Computed values

r2SCAN+U gives LaCeO2Cl2 in P4mm an electrons per atom (filled shells, Ce 4f) of 1.2, a band centre from the valence band top (filled shells, Ce 4f) of -0.40 eV, an electrons per atom (filled shells, O 2p) of 4.7, a band centre from the valence band top (filled shells, O 2p) of -3.79 eV, an electrons per atom (filled shells, Cl 3p) of 5.4 and a band centre from the valence band top (filled shells, Cl 3p) of -4.49 eV.